First-principles data

Within r²SCAN+U, Cu2Cd(SeO3)2Cl2 [C2/c] is found to have an E_f of -1.00 eV per atom.